* tetragonal CLuNZr [P4/mmm]: DFT-r2SCAN conventional cell volume (Z = 1) 52.48 Å³
* fluorite titanium(IV) oxide: Buckingham (force field) conventional cell volume 111.0 Å³, number of atoms in the cell 12
* NiAs-type MoN [P63/mmc]: DFT-PBE unit cell volume 40.24 Å³, number of formula units Z 2
* tetragonal BrCl5Cs2Pb [I4mm]: DFT-PBEsol unit cell volume 577.4 Å³, number of formula units Z 2
* YFeGe [P4/nmm]: MS0 unit cell volume 109.0 Å³, number of formula units Z 2, volume per atom 18.16 Å³
* cubic palladium diselenide: r²SCAN+D3(BJ) volume of the conventional unit cell 238.2 Å³, number of formula units Z 4
* trigonal Mg3Mn2Mo7N14OZn3 [P3m1]: DFT-r2SCAN cell volume (30 atoms) 293.1 Å³
* NaCl-type mercury(II) selenide: DFT-r2SCAN cell volume (Z = 4) 188.9 Å³
* μ-Co7Mo6: DFT-r2SCAN unit cell volume (hexagonal axes, Z = 3) 500.4 Å³
* trigonal Br6CdCsIr [P312]: r²SCAN+rVV10 volume of the unit cell (Z = 1) 323.5 Å³
* tetragonal CuHg5 [P4/mmm]: TM unit cell volume 123.9 Å³, number of formula units Z 1
* FeCoNi [P3m1]: DFT-PBE unit cell volume (Z = 1) 33.51 Å³, volume per atom 11.17 Å³
* tetragonal Bi2CaCoNi [I-4m2]: MACE-MPA-0 (machine-learned potential) (remark: doubtful: it relaxed to a cell whose proportions differ from the given one's by over 8%) unit-cell volume (10 atoms) 222.6 Å³
* defect chalcopyrite CdAl2Se4 [I-4]: r²SCAN+rVV10 unit cell volume (14 atoms) 357.4 Å³, volume per atom 25.53 Å³
* cubic LiMgRuSn [F-43m]: DFT-r2SCAN unit-cell volume (16 atoms) 258.4 Å³
* tetragonal HgMgPb [P4mm]: DFT-r2SCAN unit cell volume (6 atoms) 146.0 Å³, volume per atom 24.34 Å³
* tetragonal As4Au4Bi3Pd4SbSr4 [I4mm]: SevenNet-0 (machine-learned potential) cell volume V 989.3 Å³, number of formula units Z 2
* trigonal Cl6HgInTl [P312]: DFT-HSE06 conventional cell volume 285.8 Å³, number of atoms in the cell 9
* Fr4MnSb2Cl12 [R-3m]: r²SCAN+U+rVV10 unit cell volume (hexagonal axes, 57 atoms) 1794 Å³, volume per atom 31.48 Å³
* cubic La3O12Sc5 [Ia-3d]: DFT-r2SCAN unit-cell volume 2278 Å³, number of formula units Z 8
* monoclinic BGePSi [Cc]: DFT (LDA) volume of the conventional unit cell 246.9 Å³, number of formula units Z 4
* monoclinic Al7CdIr2Sr2 [P2/m]: DFT-r2SCAN conventional cell volume (12 atoms) 247.2 Å³
* L12 Ni3V [Pm-3m]: DFT-r2SCAN unit cell volume (Z = 1) 43.99 Å³
* B2 MnZn [Pm-3m]: DFT-PBE unit cell volume 27.61 Å³, number of formula units Z 1, volume per atom 13.80 Å³
* orthorhombic O3PdSr2 [Immm]: DFT-r2SCAN conventional cell volume 181.8 Å³, number of atoms in the cell 12
* Ti3MoCu2 [P4/mmm]: HSEsol conventional cell volume 87.01 Å³, number of atoms in the cell 6, volume per atom 14.50 Å³
* orthorhombic Mg5O7Zn2 [Immm]: vdW-DF-cx unit cell volume (28 atoms) 271.8 Å³, volume per atom 9.706 Å³
* orthorhombic lanthanum monogermanide [Cmcm]: DFT-r2SCAN cell volume V 431.2 Å³, number of formula units Z 8
* hexagonal Ba6BiGePt [P-6]: DFT-r2SCAN conventional cell volume 355.8 Å³, number of atoms in the cell 9, volume per atom 39.53 Å³
* trigonal Cs3I9Pb2Sn [P-3m1]: BLYP+D3 unit cell volume 754.4 Å³, number of formula units Z 1
* tetragonal AlIn2Sb3 [I-4m2]: r²SCAN+rVV10 volume of the unit cell 392.6 Å³, number of atoms in the cell 12
* diamond-cubic germanium: PET-OMat-S (machine-learned potential) conventional cell volume (8 atoms) 191.9 Å³